Calculated properties

1. B2 Ir1 Ta2 in Immm: r2SCAN energy above hull 58 meV/atom, cohesive energy 7.85 eV/atom, states at Fermi level 0.42 per eV per atom, unenhanced Sommerfeld coefficient 5.00 mJ/(mol K²), density 16.03 g/cm³, formation energy with spin-orbit coupling -0.769 eV/atom
2. As1 Zn1 Zr2 in P21/m: r2SCAN energy above hull 39 meV/atom, cohesive energy 4.78 eV/atom, states at Fermi level 0.44 per eV per atom, unenhanced Sommerfeld coefficient 4.12 mJ/(mol K²), density 7.22 g/cm³
3. BiPd2O4 in I41/a: r2SCAN energy above hull 0.0 meV/atom, cohesive energy 3.98 eV/atom, states at Fermi level 0.56 per eV per atom, unenhanced Sommerfeld coefficient 9.17 mJ/(mol K²), density 9.27 g/cm³, formation energy with spin-orbit coupling -0.793 eV/atom
4. Ir1 Pd1 Re6 in P-6m2: r2SCAN energy above hull 0.0 meV/atom, cohesive energy 7.22 eV/atom, states at Fermi level 0.51 per eV per atom, unenhanced Sommerfeld coefficient 9.52 mJ/(mol K²), density 20.22 g/cm³, formation energy with spin-orbit coupling -0.141 eV/atom
5. Ag1 Ca1 In3 in I4mm: r2SCAN energy above hull 34 meV/atom, cohesive energy 2.78 eV/atom, states at Fermi level 0.29 per eV per atom, unenhanced Sommerfeld coefficient 3.40 mJ/(mol K²), density 6.44 g/cm³
6. As1 Ca4 N1 Sb1 in Cmcm: r²SCAN+rVV10 energy above hull 101 meV/atom, cohesive energy 4.01 eV/atom, states at Fermi level 0.42 per eV per atom, unenhanced Sommerfeld coefficient 7.00 mJ/(mol K²), density 3.60 g/cm³, formation energy with spin-orbit coupling -1.222 eV/atom
7. Pd2CuBi in P4/mmm: r2SCAN energy above hull 135 meV/atom, cohesive energy 3.68 eV/atom, states at Fermi level 0.33 per eV per atom, unenhanced Sommerfeld coefficient 3.08 mJ/(mol K²), density 11.83 g/cm³, formation energy with spin-orbit coupling -0.037 eV/atom
8. Al3 Fe4 Mo1 in P4/mmm: r2SCAN energy above hull 105 meV/atom, cohesive energy 4.53 eV/atom, states at Fermi level 0.56 per eV per atom, unenhanced Sommerfeld coefficient 10.56 mJ/(mol K²), density 6.48 g/cm³